Crystal	Space group	Theory	Pressure derivative of the energy gap calculated with HSE06 [meV per GPa]	HSE06 bandgap deformation potential dE_g/dlnV [eV]
HgPdF4	P4/mbm	HSE06, on r2SCAN's cells	45	-4.11